{"compound": "LaCuSnSe₃", "space_group": "P2₁/m", "system": "hole carriers", "method": "r2SCAN + spin-orbit coupling", "remark": "The undoped crystal's own electrons and holes change the coefficient by 10 μV/K or more up to 10¹⁸ per cm³ at 900 K, and the second set's often at heavier doping and lower temperature too. Those values hang on the gap, and on giving electrons and holes the same relaxation time. r2SCAN usually makes a gap too narrow", "Seebeck coefficient S at T = 600 K and doping concentration 1e+18 cm⁻³ [uV/K]": 648, "Seebeck coefficient S at T = 600 K and doping concentration 1e+19 cm⁻³ [uV/K]": 451, "Seebeck coefficient S at T = 600 K and doping concentration 1e+20 cm⁻³ [uV/K]": 261, "Seebeck coefficient S at T = 600 K and doping concentration 1e+21 cm⁻³ [uV/K]": 109}
{"compound": "Ca₂Au₅Zn₅", "space_group": "Pmmm", "method": "r2SCAN", "d_NN(Au–Zn) [Å]": 2.65, "minimum Zn–Zn interatomic distance [Å]": 2.65, "d_NN(Ca–Au) [Å]": 3.02}
{"compound": "CuMgMn₃O₈", "space_group": "Cm", "method": "r2SCAN+U shifted to the HSE06 gap", "calculated blueshift of the absorption onset from the bandgap [eV]": 0.36, "optical absorption edge at 10 μm⁻¹ (direct transitions only) [eV]": 4.11, "linear absorption coefficient (direct transitions, 589 nm) [per μm]": 0.00, "limiting efficiency of a 0.5-micrometre-thick solar cell based on the direct absorption spectrum [%]": 6.5}
{"compound": "Y₆Co₂Ga", "space_group": "Immm", "method": "r2SCAN", "G-modulus [GPa]": 29.7, "elastic modulus [GPa]": 75}
{"compound": "ordered Sc₀.₅In₀.₅N", "space_group": "I4₁/amd", "method": "PBEsol", "lowest q = 0 optical phonon frequency ν_opt (minus sign if imaginary) [cm^-1]": 140.6, "mean clamped-ion dielectric constant": 9.540, "average κ_L at 300 K [W/mK]": 12.15, "κ_L perpendicular to c at 300 K [W/mK]": 12.52, "c-axis lattice thermal conductivity at 300 K [W/mK]": 11.40, "Tr(κ_L)/3 at 300 K with zero isotopic mass variance [W/mK]": 12.16}
{"compound": "L12 Ti₃Al (1 1 0) surface", "system": "terminated by 2 Ti over TiAl", "method": "r2SCAN", "electron work function [eV]": 3.29}
{"compound": "TlGa₃Al₃Sb₇", "space_group": "R3m", "method": "PET-OMat-S+D3(BJ) (machine-learned potential)", "atomic volume [A^3/atom]": 30.0}
{"compound": "Cu₆ZnAl₃", "space_group": "P3m1", "method": "r2SCAN", "G-modulus [GPa]": 26, "elastic modulus [GPa]": 73}